Calculated properties

Formula, Theory, Remark, DC electrical resistivity at 300 K in the Kubo–Greenwood formalism [micro-ohm cm]
amorphous Ni50W50, DFT-r2SCAN, a learned potential made the glass, 136
"amorphous Ta–Ti–Nb–B (39 at.% Ta, 29 at.% Ti, 8 at.% Nb and 24 at.% B)", DFT-r2SCAN, a learned potential made the glass, 175
amorphous Zr–Ta (66 at.% Zr and 34 at.% Ta), DFT-r2SCAN, a learned potential made the glass; some cells are partly ordered, 138
amorphous Ta–N (66 at.% Ta and 34 at.% N), DFT-r2SCAN, a learned potential made the glass; some cells are partly ordered, 244